First-principles data

| compound | symmetry | functional | PBEsol-1/2 band gap indirectness (E_dir − E_g) [eV] |
|---|---|---|---|
| Cd2ZnSe3 | Imm2 | PBEsol-1/2 | 0.00 |